Calculated properties

rutile germania in P42/mnm by LAK -> volume of the unit cell 56.72 Å³, number of atoms in the cell 6, volume per atom 9.453 Å³
Cu3In in Pm-3m by GGA-PBEsol -> volume of the unit cell 54.48 Å³, number of formula units Z 1
Fe3Nb4O12F2 in R-3m by PBE+U -> volume of the unit cell (hexagonal axes) 844.8 Å³, number of formula units Z 3
orthorhombic Sc2AgGa3 intermetallic in Pmm2 by GGA-PBEsol -> volume of the unit cell (Z = 1) 105.2 Å³, volume per atom 17.54 Å³
rhombohedral Ti3NbC2N2 in R3m by r²SCAN -> volume of the unit cell (hexagonal axes) 242.9 Å³, number of formula units Z 3
tetragonal lanthanum platinum phosphide LaPt3P in P4mm by r²SCAN -> volume of the unit cell 91.83 Å³, number of atoms in the cell 5
orthorhombic scandium gold germanide ScAuGe in Pnma by r²SCAN -> volume of the unit cell 218.2 Å³, number of formula units Z 4
NiCr2GeO6 in R3 by r2SCAN+U -> volume of the unit cell (hexagonal axes, 30 atoms) 288.3 Å³, volume per atom 9.610 Å³
Cu2SnSe2S in Cc by HSE -> volume of the unit cell (Z = 4) 540.0 Å³, volume per atom 22.50 Å³
triclinic Ba2Sr2Ti2Se5S3 in P1 by r2SCAN+SOC -> volume of the unit cell 413.9 Å³, number of atoms in the cell 14
Li2TiOF4 in Pnma by r2SCAN+rVV10 -> volume of the unit cell (Z = 4) 377.0 Å³, volume per atom 11.78 Å³
LiInTe2 in P-3m1 by SOGGA11-X -> volume of the unit cell 110.3 Å³, number of atoms in the cell 4
rhombohedral KTlC2O6 in R-3 by GGA-PBEsol -> volume of the unit cell (hexagonal axes) 416.8 Å³, number of formula units Z 3, volume per atom 13.89 Å³
orthorhombic hafnium zirconium titanium oxide HfZrTi2O8 in Imm2 by GGA-PBEsol -> volume of the unit cell 275.0 Å³, number of formula units Z 2
rhombohedral Cd2Sc3SbS8 in R-3m by HSE -> volume of the unit cell (hexagonal axes) 966.0 Å³, number of atoms in the cell 42
rhombohedral calcium osmium fluoride CaOsF6 in R-3m by HSE -> volume of the unit cell (hexagonal axes, Z = 3) 307.8 Å³